| Crystal | Space group | Functional | Result |
|---|---|---|---|
| RuRh2NiAl4 | P4mm | r²SCAN | unit cell volume (Z = 1) 103.0 Å³; volume per atom 12.87 Å³ |
| ZnIn2SiN4 | I-42m, no. 121 | GGA-PBEsol | unit cell volume (Z = 2) 202.7 Å³ |
| Li3Pb | Fm-3m, no. 225 | MACE-MPA-0 (machine-learned potential) | cell volume V (16 atoms) 307.0 Å³ |
| ZrSi5N8 | R-3m | MACE-MPA-0 (machine-learned potential) | conventional cell volume (hexagonal axes, 42 atoms) 395.8 Å³ |
| CaPd2Ag4 | I4/mmm, no. 139 | PET-OMAD-S (machine-learned potential) | unit cell volume (14 atoms) 251.1 Å³ |
| ZnO | F-43m | PBE+U | volume of the unit cell 98.57 Å³; number of atoms in the cell 8 |
| CsLaS2 | R-3m, no. 166 | r²SCAN | conventional cell volume (hexagonal axes) 394.9 Å³; number of formula units Z 3 |
| ZrMoN2 | Amm2, no. 38 | r²SCAN | volume of the conventional unit cell 178.2 Å³; number of formula units Z 4 |
| pyrite-type silicon(IV) oxide | Pa-3, no. 205 | HSE | volume of the conventional unit cell 86.90 Å³; number of formula units Z 4 |
| TiCu4Si3 | P4/mmm | r²SCAN | unit cell volume 109.4 Å³; number of formula units Z 1 |
| Rh3Sn | Pm-3m, no. 221 | r²SCAN | unit cell volume 60.40 Å³; number of atoms in the cell 4 |
| MgRuO4 | P21/c | r²SCAN | volume of the conventional unit cell (Z = 2) 126.7 Å³ |
| Ir4ZnGa3 | R-3m | HSE03 | cell volume (hexagonal axes, Z = 3) 329.1 Å³ |
| Y6GaP2Se3 | C2/m, no. 12 | r²SCAN | cell volume 576.5 Å³; number of atoms in the cell 24; volume per atom 24.02 Å³ |
| InBiTe2 | C2/m, no. 12 | r²SCAN | volume of the conventional unit cell (Z = 4) 609.7 Å³ |
| Cs2RbMnCl6 | P-1, no. 2 | r2SCAN+rVV10 | volume of the conventional unit cell 619.2 Å³; number of atoms in the cell 20 |
| ordered MgAs0.5P3.5 | P1, no. 1 | PET-OMAD-S (machine-learned potential) | cell volume (10 atoms) 197.2 Å³ |
| ZnSnO2 | I4mm, no. 107 | GGA-PBE | cell volume V 132.0 Å³; number of formula units Z 2 |
| Cs2CdCl3F | Immm | r2SCAN+rVV10 | volume of the unit cell (Z = 2) 410.2 Å³ |
| cubic potassium metatantalate | - | MACE-MPA-0 (machine-learned potential) | conventional cell volume 65.48 Å³; number of formula units Z 1 |
| zinc metasilicate (ZnSiO3) | R3c, no. 161 | rigid-ion Morse (force field) | volume of the unit cell (hexagonal axes) 265.5 Å³; number of atoms in the cell 30 |
| rhombohedral bismuth(III) iodide | R-3, no. 148 | GGA-PBEsol | cell volume V (hexagonal axes) 1038 Å³; number of atoms in the cell 24 |
| VZn3 | Pm-3m, no. 221 | TM | cell volume (Z = 1) 53.37 Å³ |
| aluminum monophosphide (AlP) | R-3m, no. 166 | PET-MAD-S 1.6+D3(BJ) (machine-learned potential) | cell volume V (hexagonal axes) 252.6 Å³; number of formula units Z 6 |